DFT results

Mg2HgCdS4 in I-42m, Hg vacancy, in the growth that favours it most; r2SCAN with HSE06 band edges (remark: further charges may be stable); ΔHf (EF = E_VBM + Eg/2): 2.25 eV
BaV6O11 in P63/mmc; DFT (r2SCAN); heat of formation: -2.8 eV/atom
CdPt3O6 in Cmmm, no. 65, 300 K; DFT (r2SCAN); lattice thermal conductivity along the a axis: 40 W/(m·K); b-axis lattice thermal conductivity: 34 W/(m·K); κL,c: 52 W/(m·K)
hexagonal MoS2(0001) on top of SrZnO2(100); r2SCAN+rVV10 with HSE06 band edges; valence-band edge of MoS2 above that of SrZnO2: -0.219 eV; conduction-band edge of MoS2 above that of SrZnO2: -2.63 eV